{"compound": "BeHgS2", "space_group": "P-4m2", "method": "PET-OMAD-S (machine-learned potential)", "directionally averaged linear coefficient of thermal expansion (CTE) at 300 K [ppm/°C]": 7.490, "Grüneisen constant γ at 300 K": 0.897, "isobaric heat capacity C_p at T = 300 K [J/(mol K)]": 85.60, "entropy (298.15 K) [J/(mol K)]": 115.80}
{"compound": "MgIrGe", "space_group": "Pnma", "method": "a learned potential, quasi-harmonic to first order, at constant pressure, on a structure that the potential relaxed and DFT didn't", "heat capacity at constant pressure at 300 K by a learned potential [J/(mol K)]": 71.1}
{"compound": "CsCl-type ScMg", "method": "PBEsol, harmonic, at constant volume", "harmonic lattice specific heat at 298 K computed with the PBEsol functional [J/(mol K)]": 46.6}
{"compound": "L12 YPd3", "space_group": "Pm-3m", "method": "GGA-PBEsol", "lowest optical-branch frequency at the BZ center (negative for an imaginary mode) [cm^-1]": 128.3, "directionally averaged linear coefficient of thermal expansion (CTE) at 300 K [ppm/°C]": 11.80, "Grüneisen constant γ at 300 K": 2.139, "isobaric heat capacity C_p at T = 300 K [J/(mol K)]": 99.80, "entropy (298.15 K) [J/(mol K)]": 150.56}